Cd5S4Te [P3m1, #156], on the lattice of Hg5S4Te
functional: GW (G0W0@r2SCAN)
calculated bandgap energy: 0.58 eV
lab value: CdS0.8Te0.2 (alloy): optical gap = 2.0 eV (film, direct allowed transition, Tauc plot)

Mn3SbTe3 [P6_3/m, #176]
functional: r2SCAN+rVV10
ρ × λ (worst axis): 122 ×10⁻¹⁶ Ω m²

Y2Ni12As7 [P-6, #174], (11-20) surface, top layer Ni, then YAs (out of Y2As), Ni and NiAs
functional: r²SCAN
electron work function: 4.08 eV

Sr3Bi2Se6 [R-3m, #166]
functional: r2SCAN+rVV10
DOS effective mass md* of the conduction band: 0.38 mₑ
conduction band effective density of states Nc at room temperature: 5.8e+18 per cm³
spacing of the two lowest CBs: 0.02 eV
hole effective mass mh*: 0.82 mₑ
hole DOS mass mdh: 0.94 mₑ
effective DOS Nv (T = 300 K): 2.3e+19 per cm³